Computed values

MoZnO4 (P2/c) / MPB, on r2SCAN with the gap of HSE06 / minimum pitch between two waveguides at 450 nm 486 nm